Simulation summary

PBEsol+DMFT run on gamma′-trinickel aluminide (#221), zinc dopant on a nickel site (Zn(Ni)), sublattice concentration 1/24 finished: max. long-lived d moment (PM state) = 0.172 μ_B, largest instantaneous d-shell magnetic moment = 1.008 μ_B
PBEsol+DMFT run on Cd₄Cu₂S₅O (#12), at the lattice parameters of Ca₄Cu₂S₅O finished: max. long-lived d moment (PM state) = 0.024 μ_B, largest instantaneous d-shell magnetic moment = 0.543 μ_B, quasiparticle mass enhancement 1/Z = 1.032
PBEsol+DMFT run on Li₂MnCl₄ (lithium manganese chloride) (#121), (001) in-plane biaxial strain of +0.8% finished: max. long-lived d moment (PM state) = 4.840 μ_B, largest instantaneous d-shell magnetic moment = 4.856 μ_B
PBEsol+DMFT run on MnPb2 (I4/mcm) (remark: not the ground state) finished: max. long-lived d moment (PM state) = 3.636 μ_B, largest instantaneous d-shell magnetic moment = 3.751 μ_B
PBEsol+DMFT run on CuSnZn₂O₄ (copper tin zinc oxide) (#44) finished: max. long-lived d moment (PM state) = 0.839 μ_B, largest instantaneous d-shell magnetic moment = 0.937 μ_B
PBEsol+DMFT run on TaMoSiC₃ (#156) finished: max. long-lived d moment (PM state) = 0.285 μ_B, largest instantaneous d-shell magnetic moment = 1.767 μ_B, quasiparticle mass enhancement 1/Z = 1.161
PBEsol+DMFT run on SnFe₃Ge₂ (tin iron germanide) (#191) finished: max. long-lived d moment (PM state) = 1.200 μ_B, largest instantaneous d-shell magnetic moment = 2.019 μ_B, quasiparticle mass enhancement 1/Z = 2.888
PBEsol+DMFT run on Cr2FeAl (Pmmm), +1.2% biaxial strain in the (001) plane finished: max. long-lived d moment (PM state) = 0.613 μ_B, largest instantaneous d-shell magnetic moment = 2.091 μ_B, quasiparticle mass enhancement 1/Z = 1.653
PBEsol+DMFT run on Ti₄CrN₄ (titanium chromium nitride) (#87), (001)-plane biaxial strain: +3.6%, cell clamped out of plane finished: max. long-lived d moment (PM state) = 2.561 μ_B, largest instantaneous d-shell magnetic moment = 3.048 μ_B
PBEsol+DMFT run on delafossite copper gallium oxide (#166), chromium dopant on a copper site (Cr(Cu)), dopant: Cr, 25% finished: max. long-lived d moment (PM state) = 4.616 μ_B, largest instantaneous d-shell magnetic moment = 4.658 μ_B
PBEsol+DMFT run on Au2MnSiSe4 (I-42m) finished: max. long-lived d moment (PM state) = 4.779 μ_B, largest instantaneous d-shell magnetic moment = 4.803 μ_B
PBEsol+DMFT run on CV₂ (#164) finished: max. long-lived d moment (PM state) = 0.068 μ_B, largest instantaneous d-shell magnetic moment = 1.771 μ_B, quasiparticle mass enhancement 1/Z = 1.212
PBEsol+DMFT run on Ba3NiO4 (R-3c), +1% uniaxial strain along [0001] finished: max. long-lived d moment (PM state) = 1.886 μ_B, largest instantaneous d-shell magnetic moment = 1.930 μ_B
PBEsol+DMFT run on Zr₂Ti₄NbN₇ (zirconium titanium niobium nitride) (#166) finished: max. long-lived d moment (PM state) = 0.100 μ_B, largest instantaneous d-shell magnetic moment = 1.607 μ_B
PBEsol+DMFT run on SrLaNiO₄ (strontium lanthanum nickel oxide) (#107), silicon dopant on a nickel site (Si(Ni)), sublattice concentration 1/5 finished: max. long-lived d moment (PM state) = 1.042 μ_B, largest instantaneous d-shell magnetic moment = 1.488 μ_B
PBEsol+DMFT run on cubic Mn₃Ga (#225) finished: max. long-lived d moment (PM state) = 2.207 μ_B, largest instantaneous d-shell magnetic moment = 2.758 μ_B
PBEsol+DMFT run on Mn₆N (manganese nitride) (#162), (0001) in-plane biaxial strain of -1.6% finished: max. long-lived d moment (PM state) = 0.533 μ_B, largest instantaneous d-shell magnetic moment = 2.123 μ_B, quasiparticle mass enhancement 1/Z = 1.699
PBEsol+DMFT run on CrCo₂Ge (chromium cobalt germanide) (#123) finished: max. long-lived d moment (PM state) = 2.938 μ_B, largest instantaneous d-shell magnetic moment = 3.313 μ_B
PBEsol+DMFT run on ZrTi₂C (zirconium titanium carbide) (#65) finished: max. long-lived d moment (PM state) = 0.146 μ_B, largest instantaneous d-shell magnetic moment = 1.595 μ_B, quasiparticle mass enhancement 1/Z = 1.149
PBEsol+DMFT run on bcc iron finished: max. long-lived d moment (PM state) = 1.645 μ_B, largest instantaneous d-shell magnetic moment = 2.279 μ_B
PBEsol+DMFT run on FeIrMnGa intermetallic (#216) finished: max. long-lived d moment (PM state) = 3.181 μ_B, largest instantaneous d-shell magnetic moment = 3.430 μ_B
PBEsol+DMFT run on dimanganese nitride (Mn₂N) (#194), external pressure of 4 GPa finished: max. long-lived d moment (PM state) = 0.365 μ_B, largest instantaneous d-shell magnetic moment = 2.019 μ_B, quasiparticle mass enhancement 1/Z = 1.494
PBEsol+DMFT run on MgSc₂MoO₆ (magnesium scandium molybdenum oxide) (#146), antimony dopant on a magnesium site (Sb(Mg)), sublattice concentration 1/4 finished: max. long-lived d moment (PM state) = 2.616 μ_B, largest instantaneous d-shell magnetic moment = 2.829 μ_B
PBEsol+DMFT run on RuIrO₄ (ruthenium iridium oxide) (#65), ε_[010] = +1%, uniaxial finished: max. long-lived d moment (PM state) = 0.387 μ_B, largest instantaneous d-shell magnetic moment = 1.515 μ_B, quasiparticle mass enhancement 1/Z = 1.276